| crystal | space group | system | functional | remark | result |
|---|---|---|---|---|---|
| tetragonal Cu3YBa2O6 | - | - | r²SCAN | - | rms displacement at 298 K (Ba, c) 0.090 Å; rms displacement at 298 K (Ba, perpendicular to c) 0.085 Å; rms displacement at 298 K (Y, c) 0.081 Å; rms displacement at 298 K (Y, perpendicular to c) 0.067 Å; rms displacement at 298 K (Cu, c) 0.102 Å; rms displacement at 298 K (Cu, perpendicular to c) 0.077 Å |
| Mo3N2 | #167 | - | r²SCAN | - | states at the Fermi level 0.61 per eV per atom |
| InMgTlI2Br4 | #5 | - | AM05 | - | mean electronic relative permittivity 4.194; long-wavelength refractive index (mean over directions) 2.048 |
| Y2PdGeSi | C2/m | - | r²SCAN | - | magnetisation 0.065 T; spin polarisation at Fermi level 25 % |
| LiN3 | #12 | holes | HSE06+SOC | - | Seebeck coefficient at 600 K (doping 1e+18 per cm³) 742 μV/K; Seebeck coefficient at 600 K (doping 1e+19 per cm³) 544 μV/K; Seebeck coefficient at 600 K (doping 1e+20 per cm³) 348 μV/K; Seebeck coefficient at 600 K (doping 1e+21 per cm³) 175 μV/K |
| amorphous InGeOx (In:Ge = 71:29) | - | - | r2SCAN+rVV10 | a learned potential made the glass | density 6.21 g/cm³ |
| InTlRb2Cl4 | #10 | - | r2SCAN+SOC | - | valence spin splitting 0.00 meV; valence spin splitting coefficient α 0.00 eV Å; conduction spin splitting 0.00 meV; conduction spin splitting coefficient α 0.00 eV Å |
| ScYC3N6 | #8 | - | r²SCAN | - | median energy of the optical transitions 6.705 eV |
| InPd4Sr2Si3 | #115 | - | r²SCAN | - | states at the Fermi level per eV per atom of its element (Sr 4d) 0.52; states at the Fermi level per eV per atom of its element (Pd 4d) 0.27; states at the Fermi level per eV per atom of its element (In 5s) 0.051; states at the Fermi level per eV per atom of its element (In 5p) 0.56; states at the Fermi level per eV per atom of its element (Si 3p) 0.60 |
| ruthenocene (C10H10Ru) | - | sheared by +4.5% between the [100] and [001] axes | TASK | - | theoretical band gap 4.23 eV |
| TaHfS2Te2 | #156 | neutral missing S atom (next to 3 Ta), 24-site supercell | LDA | - | density of states within about 0.4 eV of the Fermi level 0.408 states/eV per atom |
| Pd2Sc7TeSe | #44 | - | r²SCAN | - | electrons per atom (filled shells, Te 5p) 4.6; band centre from the Fermi level (filled shells, Te 5p) -4.29 eV; electrons per atom (filled shells, Se 4p) 4.7; band centre from the Fermi level (filled shells, Se 4p) -4.98 eV |
| Ni4ZrMg | #216 | - | r²SCAN | - | phonon-limited resistivity at 300 K 24.0 μΩ cm |
| SbAs3Te6 | P21/m | +3.6% biaxial strain in the (001) plane, other dimensions held | TM | - | hole mass (harmonic mean over directions) 0.621 m_e |
| Y2LaS4 | #63 | - | r²SCAN | - | interband ε2 (3 eV) 0.33; interband ε2 (5 eV) 7.2 |
| YbPS4 | #142 | - | r²SCAN | - | field gradient Vzz (P) 0.43 ×10²¹ V/m²; field gradient's asymmetry (P) 0.46 |
| RuIrW2 | #139 | in the W2IrCo lattice | HSE | - | lowest optical phonon at the zone centre (negative if imaginary) 149.0 cm⁻¹ |
| TaAgBr6 | #12 | - | r2SCAN+rVV10 shifted to the HSE06 gap | - | theoretical onset above band gap 0.51 eV; onset of direct absorption at 10 per μm 2.84 eV; direct absorption at 589 nm 0.29 per μm; efficiency of an ideal solar cell 0.5 μm thick by direct absorption 14.3 % |
| Pt6PdCo2 | #12 | - | r²SCAN | - | resistivity times mean free path along worst axis 12.5 ×10⁻¹⁶ Ω m²; spin polarisation of current 9 % |
| NbS2 | #160 | - | SG4 | - | density of states within about 0.4 eV of the Fermi level 0.582 states/eV per atom |
| CuRhCaGe2 | #119 | - | r²SCAN | - | mean Bader charge (Ca) 1.42 e; mean Bader charge (Rh) -0.72 e; mean Bader charge (Cu) -0.07 e; mean Bader charge (Ge) -0.32 e |
| NiTe2/1L GaTe | - | - | r2SCAN+rVV10 with HSE06 band edges | this method failed a lab check: a barrier's change between two contacts, against spectra | electron barrier 0.898 eV; hole barrier 1.225 eV |
| HfRh2Sr4O9 | #150 | - | r²SCAN | - | elastic constant (C11) 176 GPa; elastic constant (C12) 67.5 GPa; elastic constant (C13) 70.0 GPa; elastic constant (C33) 256 GPa; elastic constant (C44) 43.2 GPa; elastic constant (C14) 6.5 GPa |
| Mn3N2 | #167 | (0001) surface, film thickness 9.1 Å | PBEsol+SOC | - | net magnetic moment 1.12 μB/atom |
| NbV3Mo2 | P4/mmm | - | r²SCAN | - | wavelength (dip in reflectance) 410 nm; reflectance (dip in reflectance) 55 % |
| TbPt2Sn | P63/mmc | - | r²SCAN | - | plasma frequency 4.86 eV; rms Fermi velocity 6.50 ×10⁵ m/s; resistivity times mean free path 14.3 ×10⁻¹⁶ Ω m²; lowest plasma frequency 3.49 eV; highest plasma frequency 5.42 eV; resistivity times mean free path along best axis 12.0 ×10⁻¹⁶ Ω m² |
| GaNiO3 | #2 | at T = 300 K | r2SCAN+U | - | frequency below which heat is carried (50%) 87 cm-1; frequency below which heat is carried (90%) 217 cm-1 |
| Au3Ta | #187 | - | r²SCAN | - | resistivity times mean free path along worst axis 14.4 ×10⁻¹⁶ Ω m² |
| ErNiGeSi2 | Cmmm | - | r²SCAN | - | volume 16.4 Å³/atom |
| Cs5Nb2S4Cl9 | Immm | O on Cl's site, site 8l at 0 0.25 0.13 | r2SCAN+rVV10 with HSE06 band edges | - | emission width at 300 K (electron capture at charge 0) 0.44 eV |
| film of LaPb3 (111) on BAs (111)A, coincidence cell 2 | - | - | r2SCAN+rVV10 | - | shortest distance across 2.46 Å; interface dipole -0.614 eV |
| Si5CGe4 | #119 | 3 GPa | LDA+SOC | - | theoretical band gap 0.00 eV |